[r²SCAN] NaCsSe (P42/mmc, no. 131) (remark: without LO-TO splitting): top zone-centre optical mode = 140 cm-1
[r²SCAN] PuCdBa2O6 (P21/c, no. 14): effective electron mass at 14° to the ab-plane normal = 28 m_e, conduction-band effective mass along b = 46 m_e, effective mass of electrons at an angle of 14° to the crystallographic a axis = 47 m_e
[r²SCAN] Rh5MgCa2Si2 (P4/mbm, no. 127): absolute value of eQV_zz/h at the magnesium nucleus = 0.308 MHz, highest pure quadrupole resonance frequency of magnesium = 0.093 MHz, principal component of the electric field gradient at the silicon site = 1.11 ×10²¹ V/m², η of the EFG at Si = 0.20
[r²SCAN] MnTl2As2S5 (Cmce, no. 64): magnetization M = 0.00 Bohr magnetons per atom
[r²SCAN] PdCo (P4/mmm, no. 123): principal component of the electric field gradient at the cobalt site = -5.00 ×10²¹ V/m², η of the EFG at Co = 0.00, absolute value of eQV_zz/h at the cobalt nucleus = 50.8 MHz, highest pure quadrupole resonance frequency of cobalt = 10.9 MHz, principal component of the electric field gradient at the palladium site = 1.88 ×10²¹ V/m², η of the EFG at Pd = 0.00
[r2SCAN + SOC] rock-salt KBr (Fm-3m), electrons: thermoelectric power (TEP) at 900 K with doping of 1e+18 per cubic centimetre = -514 μV/K, thermoelectric power (TEP) at 900 K with doping of 1e+19 per cubic centimetre = -318 μV/K, thermoelectric power (TEP) at 900 K with doping of 1e+20 per cubic centimetre = -140 μV/K
[r2SCAN+rVV10] amorphous Al57Ca43 oxide (remark: a learned potential made the glass): density ρ = 2.932 g/cm^3, Young's modulus (Y) = 96.080 GPa, average number of nearest neighbors per cation = 4.942, avg. bond length = 2.094 Å, ΔEf = -3.276 eV per atom
[r2SCAN with HSE06 band edges] SnZn2SiN4 (Pmn21, no. 31), Ni_Sn (remark: further charges may be stable): (+/0) defect level above the top of the valence band = 0.47 eV, (+/0) defect level below the bottom of the conduction band = 2.08 eV, (0/-) defect level above the top of the valence band = 1.14 eV, (0/-) defect level below the bottom of the conduction band = 1.41 eV, (-/2-) defect level above the top of the valence band = 2.35 eV, (-/2-) defect level below the bottom of the conduction band = 0.20 eV